Simulation summary

Q: What does r2SCAN give for VMnIrZn [F-43m]?
A: The V 3d orbital occupancy per atom is 3.9, the occupied V 3d band centre relative to E$_{F}$ is -2.46 eV, the Mn 3d orbital occupancy per atom is 5.7, the occupied Mn 3d band centre relative to E$_{F}$ is -2.98 eV, the Ir 5d orbital occupancy per atom is 8.2 and the occupied Ir 5d band centre relative to E$_{F}$ is -3.49 eV.